| formula | space group | system | method | result |
|---|---|---|---|---|
| Ta6MnGa2 | P-62m | - | r²SCAN | colour parameter L* 79; CIE 1976 a* coordinate 0.00; b* coordinate in CIELAB colour space 4; CIELAB chroma C* 4 |
| SrMnSbF | P4/nmm, no. 129 | (110)-oriented surface, a half-occupied layer of MnF termination above SrSb | r²SCAN | isotropic part of the surface stress tensor (positive for tension) 0.2 N/m |
| Ta14AuS2 | R-3, no. 148 | - | r²SCAN | number of electrons in occupied 5d states per Ta atom 4.0; mean energy of the filled tantalum 5d states measured from the Fermi level -2.22 eV; number of electrons in occupied 5d states per Au atom 9.3; mean energy of the filled gold 5d states measured from the Fermi level -5.91 eV; number of electrons in occupied 3p states per S atom 4.2; mean energy of the filled sulfur 3p states measured from the Fermi level -6.96 eV |
| Cs2RbTl2Br7 | I4/mmm, no. 139 | - | r2SCAN+rVV10 | unscreened free-electron (Drude) plasma energy 2.27 eV; minimum unscreened ħω_p over polarizations 0.06 eV; lowest volume plasmon energy E_p 1.38 eV; interband absorption onset energy 2.07 eV; photon-energy span of the clear window above the plasmon 0.69 eV; solar absorptance of an opaque sample 74 % |